| formula | theory | remark | result |
|---|---|---|---|
| 1L-SnO contacted by AuAl$_{2}$(111) | r²SCAN+rVV10 | the sheet didn't stay whole | unrelaxed work of separation W$_{sep}$ 0.916 J/m2; interlayer distance 2.59 Å; contact work function 4.47 eV |
| 1L-ZrS$_{2}$ contacted by NiTe$_{2}$ | r²SCAN+rVV10 | - | unrelaxed work of separation W$_{sep}$ 0.295 J/m2; interlayer distance 3.30 Å; contact work function 4.65 eV; ΔE$_{vac}$ on adding the sheet 0.684 eV |
| 1L-WSe$_{2}$ contacted by Nb(110) | r²SCAN+rVV10 | - | unrelaxed work of separation W$_{sep}$ 1.388 J/m2; interlayer distance 2.445 Å; contact work function 4.618 eV; ΔE$_{vac}$ on adding the sheet -0.438 eV |
| 1L-α-In$_{2}$Se$_{3}$ (tetrahedral In down) contacted by Nb(110) | r²SCAN+rVV10 | the sheet didn't stay whole | unrelaxed work of separation W$_{sep}$ 5.12 J/m2; interlayer distance 1.95 Å; contact work function 4.70 eV; ΔE$_{vac}$ on adding the sheet 0.395 eV |